First-principles data

r²SCAN run on RbNbP2O8 (space group C2/m) finished: cell volume = 378.7 Å³, number of formula units Z = 2
HSE run on orthorhombic NaLi2S9 (space group Imm2) finished: cell volume (Z = 2) = 506.4 Å³
r²SCAN run on orthorhombic ScHfPt (space group Pnma) finished: cell volume (12 atoms) = 245.5 Å³
r2SCAN+rVV10 run on 1T-NbS2 (space group P-3m1) finished: cell volume = 58.35 Å³, number of formula units Z = 1
r²SCAN run on monoclinic Ir4Al3Sn3 (space group P2/m) finished: cell volume = 175.1 Å³, number of atoms in the cell = 10, volume per atom = 17.51 Å³
HSE run on β-CdC2O4 finished: cell volume (Z = 2) = 171.8 Å³
revPBE run on cubic Y2ZnHg (space group Fm-3m) finished: cell volume = 401.7 Å³, number of formula units Z = 4
r²SCAN run on wurtzite AlAs (space group P63mc) finished: cell volume = 91.48 Å³, number of formula units Z = 2
PET-OMAD-S (machine-learned potential) run on Cs2ZrCl6 (space group P-3m1) finished: cell volume (Z = 1) = 270.7 Å³
r²SCAN run on tetragonal Ag2TeI4 (space group I4/m) finished: cell volume (Z = 2) = 521.9 Å³, volume per atom = 37.28 Å³
r²SCAN run on tetragonal RhCuGe (space group P4/nmm) finished: cell volume (6 atoms) = 80.64 Å³
PET-MAD-S 1.6 (machine-learned potential) run on tetragonal PbTiO3 (space group P4mm) (remark: doubtful: it relaxed to a cell whose proportions differ from the given one's by over 8%) finished: cell volume = 65.34 Å³, number of atoms in the cell = 5
PET-MAD-S 1.6 (machine-learned potential) run on tetragonal RhCuAl2 (space group P4mm) finished: cell volume (4 atoms) = 54.38 Å³
SevenNet-l3i5 (machine-learned potential) run on hexagonal Au2Cu3In (space group P-6m2) finished: cell volume (Z = 1) = 97.32 Å³, volume per atom = 16.22 Å³
r²SCAN run on trigonal Ti3NbSn2N2 (space group P3m1) finished: cell volume = 117.9 Å³, number of formula units Z = 1
r2SCAN+rVV10 run on cubic Pb4Ru4O13 (space group F-43m) finished: cell volume (84 atoms) = 1078 Å³, volume per atom = 12.83 Å³
MACE-MPA-0 (machine-learned potential) run on orthorhombic Mo2PtAu (space group Cmmm) finished: cell volume = 127.7 Å³, number of formula units Z = 2
r²SCAN run on triclinic AgIrO4 (space group P-1) finished: cell volume = 146.9 Å³, number of atoms in the cell = 12, volume per atom = 12.24 Å³
r²SCAN run on orthorhombic Ag2Cd4InGaSe8 (space group Amm2) finished: cell volume (32 atoms) = 885.3 Å³, volume per atom = 27.67 Å³
LDA run on monoclinic TaPtSe4 (space group P2/m) finished: cell volume = 127.5 Å³, number of atoms in the cell = 6
GGA-PBEsol run on trigonal BaSi2 finished: cell volume (3 atoms) = 73.27 Å³
GGA-PBEsol run on tetragonal LaRh2GaGe (space group I4mm) finished: cell volume (Z = 2) = 182.8 Å³, volume per atom = 18.28 Å³
GGA-PBE run on Ga2PSb (space group R3m) finished: cell volume (hexagonal axes) = 303.5 Å³, number of formula units Z = 3
r²SCAN run on orthorhombic VCoB8 (space group Fdd2) finished: cell volume = 596.8 Å³, number of formula units Z = 8, volume per atom = 7.460 Å³
LDA run on RbTl2TaSe4 (space group I-42m) finished: cell volume = 471.9 Å³, number of atoms in the cell = 16, volume per atom = 29.50 Å³
rev-vdW-DF2 run on trigonal GaGe2SbTe5 (space group P3m1) finished: cell volume = 255.5 Å³, number of formula units Z = 1
r2SCANh run on rhombohedral CdAlSbTe (space group R3m) finished: cell volume (hexagonal axes, 12 atoms) = 381.5 Å³, volume per atom = 31.79 Å³
rev-vdW-DF2 run on trigonal YScAlN3 (space group P3m1) finished: cell volume = 68.40 Å³, number of atoms in the cell = 6, volume per atom = 11.40 Å³
GGA-PBEsol run on rhombohedral CdSnO3 finished: cell volume (hexagonal axes, 30 atoms) = 391.8 Å³
HSE06+D3 run on monoclinic C4H6Se2 (space group P21/c) finished: cell volume (48 atoms) = 647.0 Å³
GGA-PBEsol run on trigonal GeSi2 (space group P3m1) finished: cell volume = 250.3 Å³, number of atoms in the cell = 12, volume per atom = 20.86 Å³
r2SCAN+rVV10 run on orthorhombic MgRuSn2 (space group Cmcm) finished: cell volume = 313.4 Å³, number of formula units Z = 4